{"formula": "Ac2SrS2H4", "sg": "I4/mmm", "xc": "r2SCAN", "volume [Å³/atom]": 19.2}